First-principles data

We ran SevenNet-0 (machine-learned potential) on tetragonal ZrHfCAs (P4/mmm) and found that its lowest ω_opt(Γ) (< 0 if imaginary) is -156.9 1/cm.
We ran DFT-PBEsol on tetragonal AlGa2P2N (I-4m2) (remark: doubtful) and found that its ε(0) is 15.0.
When trigonal TaSeS (P3m1) is calculated with vdW-DF-cx, the V/N is 19.9 Å³/atom.
When LaRu2P2 (I4/mmm) (compare: elements) is calculated with DFT-PBEsol, the V_PBEsol is 17.06 Å³/atom and the E_f (PBEsol) is -1.092 eV per atom.
When trigonal ZnC5 (P-3m1) is calculated with r2SCAN+rVV10, from the optical spectrum, the Drude plasma energy ħω_p is 3.82 eV.
We ran DFT-PBEsol on MgCoSi (P4/nmm) and found that its line resistivity at 8 nm linewidth and 300 K (square cross-section) is 25.2 μΩ cm.
When cubic CuNa3Br4 (P-43m) is calculated with DFT-r2SCAN, the ε(0) is 4.3.
We ran DFT (LDA) on cubic AlZr3 (Pm-3m) and found that its calculated VBM–CBM gap is 0.00 eV. In the lab, AlZr3 (Pm-3m) shows a band gap of 0 eV (a metal, no gap).